Calculated properties

Crystal  Space group  Functional  M_tot per f.u. [μB]
Ba4KO12U3  Im-3m  r2SCAN+U  0.00